Simulation summary

At the r²SCAN level, rhombohedral technetium hydride Tc3H (R-3c) shows a unit-cell volume (hexagonal axes) of 266.9 Å³, a number of atoms in the cell of 24 and a volume per atom of 11.12 Å³.

According to r²SCAN, monoclinic intermetallic Cu2Ag5In3 (Pm) has a unit-cell volume (Z = 1) of 184.7 Å³ and a volume per atom of 18.47 Å³.